Crystal	Symmetry	Functional	DOS within ~0.2 eV of E_F [states/eV per atom]
tetragonal MoCuAl4	I4/mmm	WC	0.158